{"compound": "LaRh2In4", "space_group": "Pnma, No. 62", "method": "r2SCAN", "E_above_hull [meV/atom]": 43, "cohesive energy per atom [eV/atom]": 4.08, "N(EF) [per eV per atom]": 0.61, "bare linear specific-heat coefficient γb [mJ/(mol K²)]": 10.01, "density [g/cm³]": 8.81}